Computed values

Compound  Symmetry  Theory  Conventional cell volume (24 atoms) [Å³]  Volume per atom [Å³]
Al6AsN5  Cm  DFT (r2SCAN)  287.6  11.98